Calculated properties

The S(2p3/2) photoemission peak of 2H-molybdenum disulfide was studied in HSE06, where its binding energy EB (E_VBM = 0) equals 161.39 eV.